First-principles data

L21 ScCo2Ga; r²SCAN; formation energy relative to the convex hull 39 meV per atom; cohesion energy 4.43 eV per atom; Fermi-level density of states 0.42 per eV per atom; band value of the electronic specific heat coefficient 3.96 mJ/(mol K²); D_calc 7.27 g/cm3
SrCaGa2Si2 (space group P6_3/mmc, No. 194); r²SCAN; formation energy relative to the convex hull 7 meV per atom; cohesion energy 3.69 eV per atom; Fermi-level density of states 0.34 per eV per atom; band value of the electronic specific heat coefficient 4.80 mJ/(mol K²); D_calc 3.94 g/cm3
WFeP (space group Pnma); r²SCAN; formation energy relative to the convex hull 24 meV per atom; cohesion energy 5.62 eV per atom; Fermi-level density of states 0.43 per eV per atom; band value of the electronic specific heat coefficient 3.06 mJ/(mol K²); D_calc 12.6 g/cm3; SOC-corrected formation energy -0.266 eV per atom
Dy-211 (BaDy2CuO5); r²SCAN; phonon contribution to the entropy (T = 50 K) 17.1 J/(mol K); phonon contribution to the entropy (T = 100 K) 62.1 J/(mol K); phonon contribution to the entropy (T = 200 K) 149.4 J/(mol K); phonon contribution to the entropy (T = 298 K) 218.7 J/(mol K); phonon contribution to the entropy (T = 600 K) 360.9 J/(mol K); phonon contribution to the entropy (T = 1000 K) 472.5 J/(mol K)
Ba6O5F (space group C2/m, No. 12); r²SCAN; formation energy relative to the convex hull 24 meV per atom; cohesion energy 5.08 eV per atom; Fermi-level density of states 0.19 per eV per atom; band value of the electronic specific heat coefficient 5.3 mJ/(mol K²); D_calc 6.02 g/cm3
MAX-phase niobium gallium carbide (Nb2GaC); PBEsol+DMFT; electronic specific heat coefficient Cel/T 4.556 mJ/(mol K²)
V3HgN2 (space group P6_3/mmc, No. 194); PBEsol+DMFT; electronic specific heat coefficient Cel/T 12.630 mJ/(mol K²)
Ti2TaSi6 (space group C222); PBEsol+DMFT; electronic specific heat coefficient Cel/T 6.831 mJ/(mol K²)
AgAuNiBi (space group P3m1, No. 156); PBEsol+DMFT; electronic specific heat coefficient Cel/T 5.524 mJ/(mol K²)
SrCu6P2 (space group P4/mmm, No. 123); r²SCAN; Cv(50 K) 71.1 J/(mol K); Cv(100 K) 142.2 J/(mol K); Cv(200 K) 194.4 J/(mol K); Cv(298 K) 209.7 J/(mol K); Cv(600 K) 220.5 J/(mol K); Cv(1000 K) 223.2 J/(mol K)
Ga2BiSb (space group P-4m2, No. 115); GGA-PBEsol; average linear thermal expansion coefficient at room temperature 6.910 ppm/°C; Gruneisen gamma at room temperature 0.723; CP(T = 300 K) 96.36 J/(mol K); entropy S at T = 298.15 K 167.88 J/(mol K)
MgZn3S4 (space group Pm); r²SCAN; Cv(50 K) 44.0 J/(mol K); Cv(100 K) 98.4 J/(mol K); Cv(200 K) 158.4 J/(mol K); Cv(298 K) 178.4 J/(mol K); Cv(600 K) 193.6 J/(mol K); Cv(1000 K) 197.6 J/(mol K)
LaCo3Cu2 (space group P6/mmm, No. 191); PBEsol+DMFT; electronic specific heat coefficient Cel/T 125.64 mJ/(mol K²)
CsCeS2 (space group R-3m, No. 166); r2SCAN+rVV10; Cv(50 K) 38.8 J/(mol K); Cv(100 K) 70.0 J/(mol K); Cv(200 K) 90.0 J/(mol K); Cv(298 K) 95.2 J/(mol K); Cv(600 K) 98.4 J/(mol K); Cv(1000 K) 99.2 J/(mol K)
La4BiSb2 (space group I-42d, No. 122); r2SCAN+rVV10; formation energy relative to the convex hull 10 meV per atom; cohesion energy 4.85 eV per atom; Fermi-level density of states 1.09 per eV per atom; band value of the electronic specific heat coefficient 17.92 mJ/(mol K²); D_calc 7.25 g/cm3; SOC-corrected formation energy -1.262 eV per atom
BiGa2RuO8 (space group Cmmm, No. 65); r²SCAN; phonon contribution to the entropy (T = 50 K) 11 J/(mol K); phonon contribution to the entropy (T = 100 K) 48 J/(mol K); phonon contribution to the entropy (T = 200 K) 136 J/(mol K); phonon contribution to the entropy (T = 298 K) 216 J/(mol K); phonon contribution to the entropy (T = 600 K) 394 J/(mol K); phonon contribution to the entropy (T = 1000 K) 539 J/(mol K)
Ti3Al5 (space group Pmmm); r²SCAN; formation energy relative to the convex hull 14 meV per atom; cohesion energy 4.45 eV per atom; Fermi-level density of states 0.52 per eV per atom; band value of the electronic specific heat coefficient 9.84 mJ/(mol K²); D_calc 3.65 g/cm3
NaPtIr2O6 (space group Cmmm); PBEsol, harmonic; top-to-bottom frequency ratio of the lowest-lying gap in the PBEsol phonon spectrum (1 when there is no gap) 1.06; zero-point vibrational energy calculated with PBEsol 69.9 meV per atom; vibrational contribution to the entropy at T = 298 K from DFT-PBEsol 191 J/(mol K)
Mg3In2Al (space group Cmmm, No. 65); r²SCAN; formation energy relative to the convex hull 36 meV per atom; cohesion energy 2.33 eV per atom; Fermi-level density of states 0.36 per eV per atom; band value of the electronic specific heat coefficient 5.10 mJ/(mol K²); D_calc 4.27 g/cm3
TiGaGe (space group Cmcm); r²SCAN; formation energy relative to the convex hull 17 meV per atom; cohesion energy 4.26 eV per atom; Fermi-level density of states 0.50 per eV per atom; band value of the electronic specific heat coefficient 3.57 mJ/(mol K²); D_calc 6.66 g/cm3
CrSi2-type niobium digermanide (NbGe2); r²SCAN; Cv(50 K) 15.6 J/(mol K); Cv(100 K) 44.7 J/(mol K); Cv(200 K) 65.1 J/(mol K); Cv(298 K) 70.2 J/(mol K); Cv(600 K) 73.5 J/(mol K); Cv(1000 K) 74.4 J/(mol K)
barium monofluoride (BaF) (space group Fddd, No. 70); r²SCAN; phonon contribution to the entropy (T = 50 K) 13.8 J/(mol K); phonon contribution to the entropy (T = 100 K) 33.6 J/(mol K); phonon contribution to the entropy (T = 200 K) 62.4 J/(mol K); phonon contribution to the entropy (T = 298 K) 81.0 J/(mol K); phonon contribution to the entropy (T = 600 K) 115.0 J/(mol K); phonon contribution to the entropy (T = 1000 K) 140.4 J/(mol K)
RbMnP (space group P4/nmm, No. 129); r2SCAN+rVV10; Cv(50 K) 24.3 J/(mol K); Cv(100 K) 48.0 J/(mol K); Cv(200 K) 65.4 J/(mol K); Cv(298 K) 70.2 J/(mol K); Cv(600 K) 73.5 J/(mol K); Cv(1000 K) 74.4 J/(mol K)
Pd3Au4Zn4 (space group Immm); r²SCAN; formation energy relative to the convex hull 26 meV per atom; cohesion energy 3.25 eV per atom; Fermi-level density of states 0.27 per eV per atom; band value of the electronic specific heat coefficient 6.9 mJ/(mol K²); D_calc 13.52 g/cm3; SOC-corrected formation energy -0.358 eV per atom
Nb6RhPt (space group Pm-3); GGA-PBEsol; average linear thermal expansion coefficient at room temperature 6.064 ppm/°C; Gruneisen gamma at room temperature 1.674; CP(T = 300 K) 196.72 J/(mol K); entropy S at T = 298.15 K 276.32 J/(mol K)
Ca2IrZnN (space group P4/mmm, No. 123); r²SCAN; formation energy relative to the convex hull 100 meV per atom; cohesion energy 4.13 eV per atom; Fermi-level density of states 0.25 per eV per atom; band value of the electronic specific heat coefficient 2.90 mJ/(mol K²); D_calc 6.19 g/cm3; SOC-corrected formation energy -0.612 eV per atom
CrNi2Pt (space group P4/mmm, No. 123); r²SCAN; formation energy relative to the convex hull 79 meV per atom; cohesion energy 4.78 eV per atom; Fermi-level density of states 0.84 per eV per atom; band value of the electronic specific heat coefficient 7.96 mJ/(mol K²); D_calc 12.22 g/cm3; SOC-corrected formation energy -0.158 eV per atom
Y3FeMg5 (space group P-62m, No. 189); PBEsol+DMFT (remark: not the ground state); electronic specific heat coefficient Cel/T 103.32 mJ/(mol K²)
Pd2Al (space group Pnma); r²SCAN; Cv(50 K) 20.4 J/(mol K); Cv(100 K) 45.3 J/(mol K); Cv(200 K) 64.2 J/(mol K); Cv(298 K) 69.6 J/(mol K); Cv(600 K) 73.5 J/(mol K); Cv(1000 K) 74.4 J/(mol K)
BaYbPBr (space group R3m, No. 160); r2SCAN+rVV10; formation energy relative to the convex hull 94 meV per atom; cohesion energy 4.15 eV per atom; Fermi-level density of states 0.79 per eV per atom; band value of the electronic specific heat coefficient 7.48 mJ/(mol K²); D_calc 5.81 g/cm3; SOC-corrected formation energy -1.769 eV per atom
Ga3AlP2N2 (space group Cmm2, No. 35); GGA-PBEsol; lowest zone-center optical phonon frequency (negative if imaginary) 121.0 cm-1; average linear thermal expansion coefficient at room temperature 4.878 ppm/°C; Gruneisen gamma at room temperature 0.797; CP(T = 300 K) 161.36 J/(mol K); entropy S at T = 298.15 K 169.60 J/(mol K)
AlB2-type scandium diboride (ScB2) (space group P6/mmm, No. 191); a learned potential, harmonic, at constant volume, without any electrons' part, on a structure that the potential relaxed and DFT didn't; constant-volume heat capacity CV at 298 K (MLIP, harmonic approximation) 47.4 J/(mol K)